{"compound": "magnesium tin oxide (Mg₂Sn₃O₅)", "space_group": "#160", "method": "SevenNet-0 (machine-learned potential)", "unit cell volume (hexagonal axes) [Å³]": 514.7, "number of formula units Z": 3}
{"compound": "ZrSiC₂", "space_group": "#156", "method": "r²SCAN", "unit cell volume [Å³]": 213.8, "number of formula units Z": 4}
{"compound": "scandium nitride (Sc₂N)", "space_group": "#166", "method": "r²SCAN", "unit-cell volume (hexagonal axes, Z = 3) [Å³]": 143.6}
{"compound": "iridium zinc boride (Ir₄ZnB₃)", "space_group": "#47", "method": "r²SCAN", "cell volume (Z = 2) [Å³]": 183.8}
{"compound": "KZnHF₂", "space_group": "#123", "method": "r²SCAN", "volume of the unit cell (5 atoms) [Å³]": 62.45}
{"compound": "LiNbSeS", "space_group": "#160", "method": "r2SCAN+rVV10", "cell volume V (hexagonal axes, 12 atoms) [Å³]": 202.2}
{"compound": "tin telluride (SnTe)", "space_group": "#166", "method": "vdW-DF-cx", "unit cell volume (hexagonal axes, Z = 12) [Å³]": 772.1}
{"compound": "Mg₂GeS₄", "space_group": "#227", "method": "optB88-vdW", "unit-cell volume (Z = 8) [Å³]": 1140}
{"compound": "lead protactinium chloride (PbPaCl₆)", "space_group": "#163", "method": "r2SCAN+rVV10", "volume of the conventional unit cell [Å³]": 483.2, "number of formula units Z": 2}
{"compound": "CsAlSe2", "space_group": "Ama2", "method": "HSE", "unit cell volume (16 atoms) [Å³]": 632.1}
{"compound": "B4SbAs2P", "space_group": "P-42m", "method": "PET-OMat-S (machine-learned potential)", "unit cell volume [Å³]": 115.5, "number of atoms in the cell": 8, "volume per atom [Å³]": 14.43}
{"compound": "AgCuHgGeSe₄", "space_group": "#40", "method": "PET-OMat-S (machine-learned potential)", "cell volume (32 atoms) [Å³]": 832.6}
{"compound": "intermetallic Pt₃Cu", "space_group": "#47", "method": "GGA-PBE", "unit-cell volume [Å³]": 59.22, "number of atoms in the cell": 4}
{"compound": "rock-salt LiCl", "space_group": "Fm-3m", "method": "optB86b-vdW", "volume of the conventional unit cell [Å³]": 132.2, "number of formula units Z": 4, "volume per atom [Å³]": 16.52}
{"compound": "γ′-NbCo₃", "method": "GGA-PBE", "conventional cell volume (Z = 1) [Å³]": 48.02, "volume per atom [Å³]": 12.01}
{"compound": "CsBrF6", "space_group": "R-3m", "method": "PET-MAD-S 1.6 (machine-learned potential)", "unit cell volume (hexagonal axes, 24 atoms) [Å³]": 444.7, "volume per atom [Å³]": 18.53}
{"compound": "ZrWSe2Te2", "space_group": "P-6m2", "method": "DFT-LDA", "cell volume V (Z = 1) [Å³]": 136.1}
{"compound": "intermetallic ZrOsGa", "space_group": "#189", "method": "GGA-PBE", "conventional cell volume [Å³]": 155.2, "number of atoms in the cell": 9}
{"compound": "zirconium nitride (ZrN)", "space_group": "#194", "method": "r²SCAN", "volume of the unit cell (Z = 4) [Å³]": 98.31}
{"compound": "intermetallic MgInAl₂", "space_group": "#99", "method": "r²SCAN", "cell volume [Å³]": 78.36, "number of formula units Z": 1, "volume per atom [Å³]": 19.59}
{"compound": "In₅P₃As₂", "space_group": "#44", "method": "GGA-PBE", "unit-cell volume [Å³]": 549.8, "number of formula units Z": 2, "volume per atom [Å³]": 27.49}
{"compound": "PSF3", "space_group": "Pmn21", "method": "SevenNet-0+D3(BJ) (machine-learned potential)", "remark": "doubtful: it relaxed to a cell whose proportions differ from the given one's by over 8%", "volume of the conventional unit cell [Å³]": 176.2, "number of atoms in the cell": 10, "volume per atom [Å³]": 17.62}
{"compound": "EuZnAl3", "space_group": "F222", "method": "HSE", "cell volume V (Z = 4) [Å³]": 420.1}
{"compound": "Ba₄As₂BrI", "space_group": "#166", "method": "mBEEF", "unit cell volume (hexagonal axes) [Å³]": 992.8, "number of formula units Z": 3}
{"compound": "CeNiTeO₆", "space_group": "#102", "method": "r2SCAN+U", "unit cell volume [Å³]": 227.3, "number of atoms in the cell": 18, "volume per atom [Å³]": 12.63}
{"compound": "UWO6", "space_group": "R-3", "method": "r2SCAN+U", "cell volume (hexagonal axes) [Å³]": 356.9, "number of atoms in the cell": 24}
{"compound": "D03 Fe3Be", "space_group": "Fm-3m", "method": "r²SCAN", "unit cell volume [Å³]": 173.9, "number of formula units Z": 4, "volume per atom [Å³]": 10.87}
{"compound": "L12 Pt₃In", "space_group": "#221", "method": "r²SCAN", "volume of the conventional unit cell (Z = 1) [Å³]": 64.68}
{"compound": "LiScNCl", "space_group": "#160", "method": "PET-MAD-S 1.6 (machine-learned potential)", "volume of the unit cell (hexagonal axes, 12 atoms) [Å³]": 168.7}
{"compound": "CaAsPN₄", "space_group": "#9", "method": "r²SCAN", "conventional cell volume [Å³]": 353.7, "number of formula units Z": 4}
{"compound": "tantalum tin carbide (Ta₆Sn₃C₄)", "space_group": "#187", "method": "r²SCAN", "unit cell volume [Å³]": 203.3, "number of formula units Z": 1}
{"compound": "V4Pd5", "space_group": "I4/mmm", "method": "GGA-PBEsol", "unit cell volume (18 atoms) [Å³]": 248.5, "volume per atom [Å³]": 13.81}